DFT results

| Crystal | Space group | Method | Result |
|---|---|---|---|
| ScZr₃Mo₈ | R3m | DFT (r2SCAN) | volume of the unit cell (hexagonal axes) 654.5 Å³; number of formula units Z 3 |
| In₂Al₃PAs₄ | Imm2 | WC | volume of the unit cell (20 atoms) 495.6 Å³; volume per atom 24.78 Å³ |
| Ca₄GaSn₃ | Pmm2 | DFT (r2SCAN) | volume of the unit cell (Z = 1) 235.0 Å³ |
| Ge₆SiO₈ | F-43m | DFT (r2SCAN) | volume of the unit cell 964.2 Å³; number of atoms in the cell 60 |
| InMnGe | P4/nmm | DFT (PBEsol) | volume of the unit cell (Z = 2) 101.1 Å³ |
| RbAu₂As | Cmcm | DFT-LDA | volume of the unit cell (Z = 4) 452.5 Å³; volume per atom 28.28 Å³ |
| SnSiO₄ | Cmmm | SevenNet-l3i5+D3(BJ) (machine-learned potential) | volume of the unit cell 119.7 Å³; number of formula units Z 2 |
| Zr₂TiO₃ | P-62m | DFT (r2SCAN) | volume of the unit cell (6 atoms) 73.02 Å³; volume per atom 12.17 Å³ |